At the r²SCAN level, amorphous Zn66In17W17 oxide (remark: a learned potential made the glass) shows a static dielectric constant of 14.892. According to r²SCAN+rVV10 with HSE06 band edges, the Pt(111)–polar orthorhombic hafnia-type ZrO2(110) interface has an electron barrier of 2.86 eV.